{"compound": "rutile iron difluoride", "space_group": "P4_2/mnm, tetragonal", "method": "PET-OMat-S (machine-learned potential)", "cell volume [Å³]": 76.78, "number of formula units Z": 2, "volume per atom [Å³]": 12.80}
{"compound": "HgCs2Se", "space_group": "Fm-3m, cubic", "method": "vdW-DF", "cell volume V (16 atoms) [Å³]": 653.5, "volume per atom [Å³]": 40.84}